First-principles data

CaAlIrO6 (P-31c) by r2SCAN -> formation energy relative to the convex hull 70 meV per atom, cohesion energy 5.27 eV atom⁻¹, total DOS at the Fermi energy 0.22 per eV per atom, Sommerfeld parameter γ from the bare DOS at EF 4.77 mJ/(mol K²), density 5.41 g/cm³, SOC-corrected formation energy -1.963 eV atom⁻¹
Al8TaHf3 (R3m, #160) by r2SCAN -> formation energy relative to the convex hull 34 meV per atom, cohesion energy 5.09 eV atom⁻¹, total DOS at the Fermi energy 0.43 per eV per atom, Sommerfeld parameter γ from the bare DOS at EF 12.1 mJ/(mol K²), density 7.73 g/cm³, SOC-corrected formation energy -0.439 eV atom⁻¹
Co2NiTe6 (P-31m, #162) by r2SCAN+rVV10 -> formation energy relative to the convex hull 5 meV per atom, cohesion energy 3.53 eV atom⁻¹, total DOS at the Fermi energy 0.39 per eV per atom, Sommerfeld parameter γ from the bare DOS at EF 8.19 mJ/(mol K²), density 7.71 g/cm³, SOC-corrected formation energy -0.209 eV atom⁻¹
RhYP (P213, #198) by r2SCAN -> formation energy relative to the convex hull 17 meV per atom, cohesion energy 5.71 eV atom⁻¹, total DOS at the Fermi energy 0.20 per eV per atom, Sommerfeld parameter γ from the bare DOS at EF 1.41 mJ/(mol K²), density 6.50 g/cm³
NbTa2TiC4 (P2/m, #10) by r2SCAN -> formation energy relative to the convex hull 10 meV per atom, cohesion energy 7.97 eV atom⁻¹, total DOS at the Fermi energy 0.32 per eV per atom, Sommerfeld parameter γ from the bare DOS at EF 6.00 mJ/(mol K²), density 10.46 g/cm³, SOC-corrected formation energy -0.783 eV atom⁻¹
Sn2Ga3 (R-3m, #166) by r2SCAN -> formation energy relative to the convex hull 144 meV per atom, cohesion energy 2.86 eV atom⁻¹, total DOS at the Fermi energy 0.45 per eV per atom, Sommerfeld parameter γ from the bare DOS at EF 5.35 mJ/(mol K²), density 6.59 g/cm³, SOC-corrected formation energy 0.145 eV atom⁻¹
Pt4Mg7Ba3 (C2/m, #12) by r2SCAN -> formation energy relative to the convex hull 65 meV per atom, cohesion energy 3.53 eV atom⁻¹, total DOS at the Fermi energy 0.41 per eV per atom, Sommerfeld parameter γ from the bare DOS at EF 13.4 mJ/(mol K²), density 6.63 g/cm³, SOC-corrected formation energy -0.585 eV atom⁻¹
SnHgCu2Te4 (I-42m, #121) by r2SCAN+rVV10 -> formation energy relative to the convex hull 2 meV per atom, cohesion energy 2.98 eV atom⁻¹, total DOS at the Fermi energy 0.03 per eV per atom, Sommerfeld parameter γ from the bare DOS at EF 0.48 mJ/(mol K²), density 6.68 g/cm³, SOC-corrected formation energy -0.164 eV atom⁻¹; vs experiment: density 6.7539 g/cm³ (tetragonal, calculated from lattice parameters, X-ray diffraction)
WPaRb2O6 (Fm-3m, #225) by r2SCAN -> formation energy relative to the convex hull 88 meV per atom, cohesion energy 6.04 eV atom⁻¹, total DOS at the Fermi energy 0.45 per eV per atom, Sommerfeld parameter γ from the bare DOS at EF 10.7 mJ/(mol K²), density 7.73 g/cm³, SOC-corrected formation energy -2.755 eV atom⁻¹
Ba2LaAl2Sb4 (C2/m) by r2SCAN+rVV10 -> formation energy relative to the convex hull 62 meV per atom, cohesion energy 3.97 eV atom⁻¹, total DOS at the Fermi energy 0.43 per eV per atom, Sommerfeld parameter γ from the bare DOS at EF 9.18 mJ/(mol K²), density 5.34 g/cm³, SOC-corrected formation energy -0.927 eV atom⁻¹
Al4IrNi2Co (R-3m, #166) by r2SCAN -> formation energy relative to the convex hull 32 meV per atom, cohesion energy 5.15 eV atom⁻¹, total DOS at the Fermi energy 0.36 per eV per atom, Sommerfeld parameter γ from the bare DOS at EF 6.72 mJ/(mol K²), density 8.05 g/cm³, SOC-corrected formation energy -0.707 eV atom⁻¹
Ti5Ga2Si2 (Cmce) by r2SCAN -> formation energy relative to the convex hull 68 meV per atom, cohesion energy 4.89 eV atom⁻¹, total DOS at the Fermi energy 0.71 per eV per atom, Sommerfeld parameter γ from the bare DOS at EF 15.03 mJ/(mol K²), density 5.04 g/cm³